First-principles data

When PtNb$_2$S$_6$ (space group C2/m, monoclinic) is calculated with rev-vdW-DF2, the volume of the unit cell (18 atoms) is 344.9 Å³.

We ran LDA on WMoN$_2$ (space group Pmm2, orthorhombic) and found that its volume of the unit cell is 39.55 Å³ and its number of formula units Z is 1.